Calculated properties

Crystal, Space group, Theory, Result
KAgS, P63/mmc, HSEsol, unit-cell volume (Z = 2) 145.1 Å³
Zr₂CdN, #63, MACE-MPA-0 (machine-learned potential), unit cell volume 275.6 Å³; number of formula units Z 4
Pb₂SSe, #129, PBEsol, unit-cell volume 216.8 Å³; number of formula units Z 2
Rb₂CrF₅, #123, r2SCAN, cell volume 149.9 Å³; number of formula units Z 1; volume per atom 18.74 Å³
NaMgSbO₄, #62, r2SCAN, unit cell volume (28 atoms) 319.5 Å³; volume per atom 11.41 Å³
CrTiWN₃, #156, PET-OMat-S (machine-learned potential), unit cell volume (Z = 2) 114.3 Å³
NaAlMoO₅, #9, r2SCAN, unit cell volume 400.0 Å³; number of formula units Z 4; volume per atom 12.50 Å³
La3P2Te, Immm, HSE06, unit-cell volume 354.0 Å³; number of atoms in the cell 12; volume per atom 29.50 Å³
BaMnSn, P4/nmm, PBEsol, unit-cell volume (Z = 2) 173.6 Å³
bismuth tantalate, #115, MACE-MPA-0 (machine-learned potential), conventional cell volume 75.18 Å³; number of atoms in the cell 6; volume per atom 12.53 Å³
Nb₂Si₃C₃Sn₂, #160, PET-OMat-S (machine-learned potential), cell volume (hexagonal axes) 472.6 Å³; number of formula units Z 3
Ag₃Cu, #166, PET-OMat-S (machine-learned potential), cell volume V (hexagonal axes) 197.0 Å³; number of formula units Z 3